Simulation summary

formula  symmetry  theory  result
Ag<sub>2</sub>AlCa  Pnma, orthorhombic  r²SCAN  cell volume V (16 atoms) 336.8 Å³
Br<sub>6</sub>Hg<sub>2</sub>Pb<sub>3</sub>  C2/m, monoclinic  r²SCAN+rVV10  cell volume V (Z = 2) 674.5 Å³; volume per atom 30.66 Å³
Pd  Fm-3m  optB88-vdW  cell volume V 60.96 Å³; number of atoms in the cell 4
Sn5STe4  I4/mmm  PET-OMAD-S (machine-learned potential)  cell volume V (20 atoms) 591.0 Å³
MoO<sub>4</sub>W  P-42<sub>1</sub>m, tetragonal  PET-MAD-S 1.6 (machine-learned potential)  cell volume V 133.5 Å³; number of formula units Z 2
O<sub>6</sub>Pb<sub>2</sub>SnTi  I4/m, tetragonal  r²SCAN  cell volume V 257.3 Å³; number of formula units Z 2
Pb8Y6OF32  R-3  r²SCAN  cell volume V (hexagonal axes, 141 atoms) 2064 Å³
Lu<sub>2</sub>O<sub>5</sub>Ti  Cmcm, orthorhombic  r²SCANh  cell volume V 441.9 Å³; number of formula units Z 4
SrTe<sub>4</sub>Y<sub>2</sub>  P2/m, monoclinic  r²SCAN+rVV10  cell volume V (7 atoms) 254.5 Å³
SrRhCuSb2  P4/nmm  r²SCAN  cell volume V 223.7 Å³; number of atoms in the cell 10; volume per atom 22.37 Å³
Sr5In9  R-3m  r²SCAN  cell volume V (hexagonal axes) 1271 Å³; number of atoms in the cell 42; volume per atom 30.26 Å³
BeCNb<sub>3</sub>  Cmcm, orthorhombic  r²SCAN  cell volume V (Z = 4) 275.6 Å³